DFT results

Calculations on SrPdO3 [P63mc] with SevenNet-0 (machine-learned potential) yield a lowest optical phonon frequency at Γ (imaginary shown as negative) of -131.5 cm-1.
Calculations on CsAgI₂ [P4/nmm, No. 129] (on the lattice of CsAgBr2) with r2SCAN yield a lowest optical phonon frequency at Γ (imaginary shown as negative) of 23.81 cm-1, a relative permittivity εr (electronic contribution, averaged over directions) of 4.216, an isotropically averaged refractive index n(λ → ∞) of 2.053 and a Δn (ne − no) of -0.022.
Calculations on VGeAs [I4mm, No. 107] with PET-OMat-S (machine-learned potential) yield a lowest optical phonon frequency at Γ (imaginary shown as negative) of 163.0 cm-1.
Calculations on LaBiAl₂O₆ [R3, No. 146] (+3% biaxial strain in the (0001) plane, other dimensions held) with r2SCAN yield a lowest optical phonon frequency at Γ (imaginary shown as negative) of 61.99 cm-1, a relative permittivity εr (electronic contribution, averaged over directions) of 4.941 and an isotropically averaged refractive index n(λ → ∞) of 2.223.
Calculations on Ta₃In [P4/mmm, No. 123] (+1.2% biaxial strain in the (100) plane) with HSE06 yield a lowest optical phonon frequency at Γ (imaginary shown as negative) of 107.5 cm-1.
With rVV10, we obtain for YTiO [P4/nmm, No. 129] a lowest optical phonon frequency at Γ (imaginary shown as negative) of 123.7 cm-1.
With rVV10, we obtain for ZrGeS₂Se₂ [P3̄m1, No. 164] a lowest optical phonon frequency at Γ (imaginary shown as negative) of 23.15 cm-1.
With r2SCAN, we obtain for NiAs-type TiS (-2.4% uniaxial strain along [1-100]) a lowest optical phonon frequency at Γ (imaginary shown as negative) of 242.4 cm-1.
Calculations on BaAl₂Se₂Te₂ [Cccm, No. 66] with PBEsol yield a lowest optical phonon frequency at Γ (imaginary shown as negative) of 26.81 cm-1, a relative permittivity εr (electronic contribution, averaged over directions) of 6.362 and an isotropically averaged refractive index n(λ → ∞) of 2.522.
With rigid-ion Morse (force field), we obtain for Mg₂GeSiO₆ [Cc, No. 9] a lowest optical phonon frequency at Γ (imaginary shown as negative) of 108.3 cm-1.
With PBEsol, we obtain for Mg₂BeZnS₄ [R3m, No. 160] a lowest optical phonon frequency at Γ (imaginary shown as negative) of 28.50 cm-1, a relative permittivity εr (electronic contribution, averaged over directions) of 4.905, a lattice thermal conductivity (κxx + κyy + κzz)/3 at 300 K of 9.160 W/(m K), a κL (⊥ c, 300 K) of 11.22 W/(m K), a lattice thermal conductivity (κxx + κyy + κzz)/3 at 300 K with one isotope per element of 9.460 W/(m K) and an isotropically averaged refractive index n(λ → ∞) of 2.215.
Calculations on TiAuZn2 [P4/mmm] with MACE-MPA-0 (machine-learned potential) yield a lowest optical phonon frequency at Γ (imaginary shown as negative) of 57.58 cm-1.
Calculations on SrCaPd₂Ga₂ [P3̄m1, No. 164] (on the lattice of SrCaAu2Ga2) with r2SCAN yield a lowest optical phonon frequency at Γ (imaginary shown as negative) of 56.92 cm-1.
Calculations on CsKAg2O4 [C2] (-3% biaxial strain in the (001) plane) with r2SCAN+D3(BJ) yield a lowest optical phonon frequency at Γ (imaginary shown as negative) of 55.80 cm-1, a relative permittivity εr (electronic contribution, averaged over directions) of 3.918 and an isotropically averaged refractive index n(λ → ∞) of 1.979.
Calculations on BeZn₄Se₃Te₂ [Imm2, No. 44] with r2SCAN yield a lowest optical phonon frequency at Γ (imaginary shown as negative) of 48.68 cm-1, a lattice thermal conductivity (κxx + κyy + κzz)/3 at 300 K of 10.74 W/(m K) and a lattice thermal conductivity (κxx + κyy + κzz)/3 at 300 K with one isotope per element of 11.22 W/(m K).
With r2SCAN, we obtain for In₂Al₂PSb₃ [R3m, No. 160] (-1% biaxial strain in the (0001) plane) a lowest optical phonon frequency at Γ (imaginary shown as negative) of 29.73 cm-1.
With rVV10, we obtain for Hf₃TiS₈ [R3̄m, No. 166] a lowest optical phonon frequency at Γ (imaginary shown as negative) of 19.43 cm-1.
Calculations on HfRhPdAg [Pmmm] with PBEsol yield a lowest optical phonon frequency at Γ (imaginary shown as negative) of 108.5 cm-1.
With PBEsol, we obtain for anti-CdI2-type Ta₂C (+1.6% biaxial strain in the (11-20) plane, other dimensions held) a lowest optical phonon frequency at Γ (imaginary shown as negative) of 117.0 cm-1.
With HSE06, we obtain for Ba₂CuZn [R3m, No. 160] (at 3 GPa) a lowest optical phonon frequency at Γ (imaginary shown as negative) of 43.30 cm-1.
With SG4, we obtain for La3O4I [P4/mmm] a lowest optical phonon frequency at Γ (imaginary shown as negative) of 43.07 cm-1, a relative permittivity εr (electronic contribution, averaged over directions) of 4.867, an isotropically averaged refractive index n(λ → ∞) of 2.206 and a Δn (ne − no) of -0.164.
Calculations on In₃GaSb₄ [P4̄3m, No. 215] with r2SCAN yield a lowest optical phonon frequency at Γ (imaginary shown as negative) of 41.66 cm-1, a lattice thermal conductivity (κxx + κyy + κzz)/3 at 300 K of 12.34 W/(m K) and a lattice thermal conductivity (κxx + κyy + κzz)/3 at 300 K with one isotope per element of 12.41 W/(m K).
Calculations on LaPbO₂Br [I4mm, No. 107] (-1% biaxial strain in the (001) plane) with r2SCAN yield a lowest optical phonon frequency at Γ (imaginary shown as negative) of 67.83 cm-1, a relative permittivity εr (electronic contribution, averaged over directions) of 4.499, an isotropically averaged refractive index n(λ → ∞) of 2.121 and a Δn (ne − no) of -0.094.
Calculations on Li₄CuNCl₂ [Immm, No. 71] with AM05 yield a lowest optical phonon frequency at Γ (imaginary shown as negative) of 106.7 cm-1.